Simulation summary

formula & symmetry & functional & interband ε2 (0.5 eV) & interband ε2 (0.75 eV) & interband ε2 (1 eV) & interband ε2 (1.25 eV) & interband ε2 (1.5 eV) & interband ε2 (2 eV) \\
\hline
Zr2TiPd & P4/mmm & DFT-r2SCAN & 88 & 56 & 44 & 38 & 33 & 20 \\